DFT results

Sb3B5N8 (P3m1) / PBE+D3(BJ) / conventional cell volume: 185.4 Å³ / number of formula units Z: 1
VNb (Pmm2) / HSE06 hybrid DFT (remark: doubtful: it relaxed to a cell whose proportions differ from the given one's by over 8%) / conventional cell volume: 124.3 Å³ / number of formula units Z: 4 / volume per atom: 15.54 Å³
Ba$_{4}$TiRuO$_{8}$ (Cmmm) / DFT (PBEsol) / conventional cell volume: 418.1 Å³ / number of formula units Z: 2
Ba3Cu4Ga2 (C2/m) / r2SCAN meta-GGA / conventional cell volume (Z = 2): 458.1 Å³
AlBr$_{3}$ (P2$_{1}$/c) / AM05 (remark: it relaxed far from the starting structure) / conventional cell volume: 1797 Å³ / number of atoms in the cell: 16
orthorhombic CaTiO$_{3}$ (Pnma) / MACE-MPA-0 (machine-learned potential) / conventional cell volume: 229.1 Å³ / number of formula units Z: 4
PtNi3Cu2 (P-3m1) / HSE06 hybrid DFT (remark: doubtful) / conventional cell volume (Z = 2): 151.0 Å³
TiHfAu (P4/nmm) / r2SCAN meta-GGA / conventional cell volume: 112.7 Å³ / number of formula units Z: 2
Co$_{4}$Pd$_{3}$Pt$_{3}$Ni$_{2}$ (P1) / SevenNet-l3i5 (machine-learned potential) / conventional cell volume (12 atoms): 160.8 Å³ / volume per atom: 13.40 Å³
La2Rh (R-3m) / PET-MAD-S 1.6 (machine-learned potential) / conventional cell volume (hexagonal axes, 9 atoms): 282.3 Å³
Nb$_{4}$GaC$_{2}$ (R$\bar{3}$m) / r2SCAN+rVV10 / conventional cell volume (hexagonal axes, Z = 3): 299.5 Å³ / volume per atom: 14.26 Å³
Er(SeO$_{3}$)F (P2$_{1}$/c) / r2SCAN meta-GGA / conventional cell volume: 314.2 Å³ / number of atoms in the cell: 24
BaHgSiTe4 (I-4) / HSE06+D3 / conventional cell volume: 465.2 Å³ / number of atoms in the cell: 14 / volume per atom: 33.23 Å³
Rb$_{2}$B$_{2}$VO$_{6}$ (R$\bar{3}$m) / PBE+U / conventional cell volume (hexagonal axes, Z = 3): 441.5 Å³
Y$_{2}$PtAg (Fm$\bar{3}$m) / optPBE-vdW / conventional cell volume (16 atoms): 361.6 Å³ / volume per atom: 22.60 Å³
K2CuAs (Cmcm) / DFT (PBE) / conventional cell volume: 461.1 Å³ / number of atoms in the cell: 16 / volume per atom: 28.82 Å³
La$_{2}$BiO$_{2}$ (I4/mmm) / r2SCAN meta-GGA / conventional cell volume: 236.4 Å³ / number of atoms in the cell: 10 / volume per atom: 23.64 Å³
Ir$_{4}$CuNi$_{3}$ (Amm2) / MACE-MPA-0 (machine-learned potential) / conventional cell volume: 207.7 Å³ / number of formula units Z: 2 / volume per atom: 12.98 Å³
CsK$_{2}$Br$_{3}$ (Cmcm) / r2SCAN+rVV10 / conventional cell volume: 1157 Å³ / number of atoms in the cell: 24
K2Th2Se5 (Cmc21) / r2SCAN meta-GGA / conventional cell volume (Z = 4): 1221 Å³
NbRh3 (Pm-3m) / DFT (PBEsol) / conventional cell volume: 56.80 Å³ / number of atoms in the cell: 4 / volume per atom: 14.20 Å³
HfNi$_{3}$B$_{4}$ (P6$_{3}$/m) / DFT (PBE) / conventional cell volume (16 atoms): 150.9 Å³
CaPt$_{2}$ZnSi$_{2}$ (P$\bar{3}$m1) / r2SCAN meta-GGA / conventional cell volume (6 atoms): 105.2 Å³
Zr2Rh5InB2 (P4/mbm) / r2SCAN meta-GGA / conventional cell volume: 281.4 Å³ / number of atoms in the cell: 20